{"compound": "glassy Hf0.85Mg0.1La0.05O1.875", "method": "r2SCAN+rVV10", "remark": "a learned potential made the glass", "Cahill-Pohl lower limit to the thermal conductivity at 300 K [W/(m·K)]": 0.90, "κ_min (Cahill-Pohl, high-T limit) [W/(m·K)]": 1.0, "longitudinal sound speed cL [km s⁻¹]": 4.78, "transverse speed of sound [km s⁻¹]": 2.42}
{"compound": "GaBiSr2O6", "space_group": "I4/m", "system": "(001) face, top layer Sr2O2, then BiGaO4, from the bulk band edges", "method": "r2SCAN", "valence band maximum below the vacuum level [eV]": 4.26}
{"compound": "C12H6Br4O4S", "space_group": "C2/c", "method": "r2SCAN+rVV10", "ΔHf [eV atom⁻¹]": -0.20}
{"compound": "Mn2Ir", "space_group": "Cmcm", "method": "r2SCAN", "density of states at the Fermi energy including spin-orbit interaction [per eV per atom]": 0.48, "cohesion energy calculated with SO coupling [eV atom⁻¹]": 4.69}
{"compound": "Pd4TaTi", "space_group": "P4/mmm", "method": "r2SCAN", "distance between the nearest tantalum and palladium atoms [Å]": 2.71, "distance between the nearest titanium and palladium atoms [Å]": 2.71}
{"compound": "BeO", "space_group": "F-43m", "system": "+2% biaxial strain in the (110) plane, other dimensions held", "observed": "unstrained BeO (hexagonal, P63mc): refractive index = 1.719 (293 K); unstrained BeO (wurtzite, P63mc): exciton binding energy = 175 meV", "method": "HSE06+BSE", "lowest direct exciton binding energy [eV]": 0.605, "optical gap (lowest bright exciton) [eV]": 8.341, "index of refraction n at a wavelength of 589 nm accounting for electron-hole attraction": 1.828}
{"compound": "Te2O3F2", "space_group": "P-1", "system": "C on O's site, site 2i at 0.01 0.87 0.7, in the growth that favours it most", "method": "r2SCAN+rVV10 with HSE06 band edges", "remark": "further charges may be stable", "E_form (EF at midgap) [eV]": 4.27}
{"compound": "Rh2Sc3Ge4", "space_group": "C2/m", "method": "r2SCAN", "Fermi-level DOS projected onto Sc 3d orbitals (per eV per Sc atom)": 0.84, "Fermi-level DOS projected onto Rh 4d orbitals (per eV per Rh atom)": 0.60, "Fermi-level DOS projected onto Ge 4s orbitals (per eV per Ge atom)": 0.026, "Fermi-level DOS projected onto Ge 4p orbitals (per eV per Ge atom)": 0.25}
{"compound": "USnN", "space_group": "P4/nmm", "method": "r2SCAN", "reflectivity for light of wavelength 450 nm [%]": 50, "reflectivity for light of wavelength 550 nm [%]": 51, "reflectivity for light of wavelength 633 nm [%]": 56, "reflectivity for light of wavelength 650 nm [%]": 56}
{"compound": "In5CoCe", "space_group": "P4/mmm", "system": "(100) face, top layer 3 In, then CeCoIn2", "method": "r2SCAN", "work function Φ [eV]": 4.32}
{"compound": "ScBiTe3", "space_group": "R3m", "system": "antisite scandium on the bismuth sublattice (Sc(Bi)), at the defect's most favorable μ limit", "method": "r2SCAN+rVV10 with HSE06 band edges", "defect formation energy at the valence band maximum (q = 0) [eV]": 0.21}
{"compound": "SiTe2(0001) deposited on PbSe(111)", "method": "r2SCAN+rVV10 with HSE06 band edges", "remark": "this method failed a lab check: a barrier's change between two metals on one substrate", "Schottky barrier Φp [eV]": -0.210}
{"compound": "SnNiRh2", "space_group": "I4/mmm", "method": "r2SCAN", "width of the hyperbolic region [eV]": 0.00, "mean ε2 over 800–2500 nm (interband only, no Drude term)": 27}
{"compound": "Sn2(PO4)Cl (stannous chlorophosphate)", "space_group": "Ama2", "method": "r2SCAN", "distance between the nearest phosphorus and oxygen atoms [Å]": 1.53, "distance between the nearest tin and oxygen atoms [Å]": 2.15, "distance between the nearest tin and chlorine atoms [Å]": 3.03}
{"compound": "OsRuRe8", "space_group": "Pm", "method": "time-dependent r2SCAN", "energy of the dominant peak in the electron energy-loss spectrum from time-dependent DFT [eV]": 29.0}
{"compound": "RuO2(110)/YPO4(110) interface", "method": "r2SCAN+rVV10", "minimum atom–atom distance between film and substrate [Å]": 2.18, "potential step due to the interface dipole [eV]": -0.68}
{"compound": "TbPr2K3Se6", "space_group": "C2/m", "method": "r2SCAN+rVV10 shifted to the HSE06 gap", "long-wavelength refractive index": 2.29, "clamped-ion dielectric permittivity ε(∞)": 5.24, "refractive index n (λ = 589 nm)": 2.45, "optical birefringence (λ → ∞)": 0.138, "birefringence value (Δn) at λ = 589 nm": 0.192, "Abbe number": 9.8}
{"compound": "InBi (indium monobismuthide)", "space_group": "F-43m", "observed": "InBi (P4/nmm): thermal conductivity = 0.011 W/(cm K)", "method": "PBEsol", "average lattice thermal conductivity at 300 K [W/(m·K)]": 5.803, "directionally averaged lattice thermal conductivity at 300 K without isotope scattering [W/(m·K)]": 5.805}
{"compound": "ZnY4SeS2", "space_group": "P2/m", "method": "r2SCAN", "shear modulus [GPa]": 45.1, "Young's modulus [GPa]": 114, "lateral contraction ratio ν": 0.26, "ρ_calc [g cm⁻³]": 5.13, "bulk modulus −V(∂P/∂V) [GPa]": 78.3, "A^U": 1.1}
{"compound": "C13H17N3O4", "space_group": "P-1", "method": "HSE06", "calculated direct band gap [eV]": 3.24, "calculated band gap in the presence of spin-orbit coupling [eV]": 3.24}
{"compound": "Al2Mg3Sr", "space_group": "C2/m", "method": "r2SCAN", "Al 3p orbital occupancy per atom": 3.4, "normalized first moment of the occupied Al 3p projected density of states about EF [eV]": -1.68}
{"compound": "Cd2Mg4TeSe5", "space_group": "P1", "method": "r2SCAN", "electron effective mass m* [m_e]": 0.19}
{"compound": "Cs2AlTe3O12", "space_group": "R-3m", "method": "r2SCAN", "average volume of cesium atoms by Bader partitioning [Å^3]": 32.4, "average volume of aluminum atoms by Bader partitioning [Å^3]": 3.2, "average volume of tellurium atoms by Bader partitioning [Å^3]": 8.4, "average volume of oxygen atoms by Bader partitioning [Å^3]": 13.6}
{"compound": "Ga6PdLa", "space_group": "P4/mmm", "method": "r2SCAN", "ρ_calc [g cm⁻³]": 7.26, "E_compound − E_competing phases [meV atom⁻¹]": -19, "cohesive energy Ec [eV atom⁻¹]": 3.71, "D(EF) [per eV per atom]": 0.29}